When GeSn3O8 (Immm) is calculated with WC, the unit cell volume is 284.9 Å³, the number of formula units Z is 2 and the volume per atom is 11.87 Å³.

When CdCl2-type CoCl₂ is calculated with rVV10, the unit cell volume (hexagonal axes, Z = 3) is 187.3 Å³.

We ran CHGNet 0.3.0 (machine-learned potential) on TiGe₂ (P6₂22, no. 180) and found that its unit cell volume (Z = 3) is 145.6 Å³.

When wurtzite CdS is calculated with DFT-PBEsol, the unit cell volume (4 atoms) is 98.82 Å³.

We ran DFT (LDA) on Ti₂MoAl₅ (Pmmm, no. 47) and found that its unit cell volume is 119.4 Å³, its number of formula units Z is 1 and its volume per atom is 14.92 Å³.

When ZrRhPtPd (Pmmm, no. 47) is calculated with DFT (r2SCAN), the unit cell volume is 63.06 Å³ and the number of formula units Z is 1.

When In₅Ga₂P₃Bi₄ (R3m, no. 160) is calculated with DFT-PBEsol, the unit cell volume (hexagonal axes, 42 atoms) is 1283 Å³ and the volume per atom is 30.55 Å³.

We ran DFT (r2SCAN) on B2CS (I-42d) and found that its unit cell volume (16 atoms) is 141.1 Å³.